Computed values

Task: estimate the DFT (r2SCAN) result for Sc3Ni2CuZn3 (P-62m) (remark: metallic, and in good metals electrons carry most of the heat).
Answer: bulk-to-shear modulus ratio 3.45, longitudinal elastic wave velocity (v_l) 4.96 km/s, transverse acoustic velocity 2.27 km/s, mean acoustic wave velocity 2.55 km/s, Debye temperature 305 K and amorphous limit of the lattice thermal conductivity 0.85 W/m·K